## vaterite-type ErBO3 (C2/c)
r2SCAN results
Fröhlich coupling constant for holes: 6.36
mean longitudinal optical phonon energy ħω_LO: 71 meV
ε∞ (polaron model input): 3.33
static dielectric constant used in the polaron calculation: 11.6